DFT results

BaSb2P [No. 12] by r2SCAN+rVV10 => P–P nearest-neighbor distance 2.20 Å, distance between the nearest antimony and phosphorus atoms 2.54 Å, distance between the nearest barium and phosphorus atoms 3.43 Å
K2PuO3 [No. 12] by r2SCAN+U => distance between the nearest plutonium and oxygen atoms 2.27 Å, distance between the nearest potassium and oxygen atoms 2.60 Å